First-principles data

r2SCAN gives Sn6Pd2Ni (space group P-3m1, No. 164) a magnetic moment of 0.00 μB/formula unit.
r2SCAN gives FeLaO3 (space group Pnma, No. 62) (remark: other calculations of this phase find no net moment) a net magnetic moment of 4.17 μB per formula unit.
HSE06 predicts that K5CaGeO8P (space group P21, No. 4) has a net magnetic moment of 0.00 μB/formula unit.
PBEsol predicts that LiFeBa2 (space group R3m, No. 160) (remark: not the ground state) has a magnetic moment of 2.10 μB/formula unit.
r2SCAN gives SrH4P2O4 (space group C2/c, No. 15) a magnetic moment per formula unit of 0.00 μB.
r2SCAN gives InZnF3 (space group Pm-3m, No. 221) a total magnetization of 0.00 μB per formula unit.
PBE predicts that B82 InNi2 has a total magnetization of 0.00 μB per formula unit.
PBE+U predicts that CoBa2O3 (space group C2/c, No. 15) has a total spin moment per formula unit of 0.00 μB.
r2SCAN gives Cr4Fe9Mg3O24 (space group P1, No. 1) (remark: the magnetic order is undecided) a total spin moment of 12.0 μB per formula unit.
r²SCAN+U predicts that Ti2HfO5 (space group Cc, No. 9) has a total magnetic moment of 0.00 μB/formula unit.
PBEsol+SOC gives Ga2Ni4GdLa (space group P-6m2, No. 187) (remark: another spin order may be lower) a magnetic moment of 7.01 μB/formula unit.
r²SCAN-L predicts that Mn3PdB2 (space group Fmm2, No. 42) (remark: another spin order may be lower) has a total magnetic moment per formula unit of 7.12 μB.
r²SCAN+rVV10 predicts that Fe2AsSe3 (space group C2/m, No. 12) has a magnetic moment per formula unit of 0.00 μB.
r2SCAN gives VMg3O4 (space group R-3m, No. 166) a total magnetic moment of 0.00 μB/formula unit.
r2SCAN gives BiSbS3 (space group R3m) a magnetic moment of 0.00 μB per formula unit.
PBEsol gives HoVO4 (space group I41/a) (remark: other calculations of this phase find no net moment) a magnetic moment per formula unit of 4.00 μB.
PBEsol predicts that Nb4Al4Si2C9 (space group P-3m1) has a magnetic moment of 0.00 μB per formula unit.
PBEsol predicts that Cu2AgS2 (space group P-421m, No. 113) has a net magnetic moment of 0.00 μB/formula unit.
PBEsol predicts that KY4In2N3 (space group R-3m) has a total magnetic moment of 0.00 μB per formula unit.
SCAN gives CoNiAl (space group P3m1) (remark: another spin order may be lower) a total magnetic moment of 1.95 μB/formula unit.
N12 gives FeEuGe3 (space group I4mm, No. 107) (remark: another spin order may be lower) a total magnetization of 6.62 μB per formula unit.
r2SCAN gives AlFe2VB4 (space group Pmmm, No. 47) a magnetic moment of 0.00 μB/formula unit.
r2SCAN predicts that AlCuPt3 (space group Cmmm, No. 65) has a net magnetic moment of 0.00 μB/formula unit.
PBEsol predicts that PtCoFe2 (space group I4/mmm, No. 139) has a total magnetic moment of 7.14 μB/formula unit.
r²SCAN+rVV10 predicts that Al2KGeAs (space group P63mc, No. 186) has a total spin moment of 0.00 μB per formula unit.
PBE+U gives RhV2SbO6 (space group P1, No. 1) a total spin moment of 0.00 μB per formula unit.
r2SCAN gives BeLi3RbO3 (space group Cmmm, No. 65) a magnetic moment of 0.00 μB/formula unit.
r²SCANh gives Mg15HgTa8N24 (space group P1) a magnetic moment of 0.00 μB/formula unit.
rev-vdW-DF2 gives CdI2-type FeBr2 (remark: other calculations of this phase find no net moment) a net magnetic moment of 4.00 μB/formula unit.
r2SCAN gives KF (space group Cmcm, No. 63) a magnetic moment of 0.00 μB per formula unit.
r²SCAN+rVV10 predicts that PbBaS2 (space group P4/mmm, No. 123) has a total magnetic moment per formula unit of 0.00 μB.
PBEsol predicts that MnZrGe (space group I4/mmm, No. 139) (remark: other calculations of this phase find no net moment) has a magnetic moment of 1.73 μB/formula unit.